DFT results

When cubic LiRuGa2 (No. 225) is calculated with PBE, the unit cell volume (Z = 4) is 223.4 Å³.
When zinc-blende InP (F-43m) is calculated with PBEsol, the unit cell volume (8 atoms) is 203.1 Å³.